monoclinic Cr2NbSe6 (#12) was studied in r2SCAN+rVV10, where its magnetisation equals 0.31 T and its spin polarisation at Fermi level equals 40 %.

TaNi8 (I4/mmm) was studied in r2SCAN, where its magnetisation equals 0.29 T and its spin polarisation at Fermi level equals -68 %.

LaFeO4 (I41/amd) was studied in r2SCAN+U, where its magnetisation equals 0.39 T.

orthorhombic BaMn3(PO4)3 (#74) was studied in r2SCAN+U, where its magnetisation equals 0.67 T.